Calculated properties

crystal, theory, result
"Ga0.375In0.625P/AlAs, strained to Ga0.375In0.625P (001)", HSE06 + SOC, conduction-band offset (AlAs minus Ga0.375In0.625P) 0.155 eV; valence-band offset (Ga0.375In0.625P minus AlAs) 0.047 eV; calculated band gap of Ga0.375In0.625P 1.714 eV; calculated band gap of AlAs 1.916 eV
"AlSb/AlSb0.75As0.25, strained to AlSb0.75As0.25 (110)", HSE06 + SOC, conduction-band offset (AlSb0.75As0.25 minus AlSb) 0.0279 eV; valence-band offset (AlSb minus AlSb0.75As0.25) 0.247 eV; calculated band gap of AlSb 1.20 eV; calculated band gap of AlSb0.75As0.25 1.48 eV